DFT results

Calculations on Mn4Co4CN (P4/mmm) with r²SCAN (remark: another spin order may be lower) yield a magnetic moment per formula unit of 18.78 μB.

Calculations on LiCu2VF7 (C2/c, monoclinic) with PBE+U (remark: another spin order may be lower) yield a total spin moment of 1.00 μB per formula unit.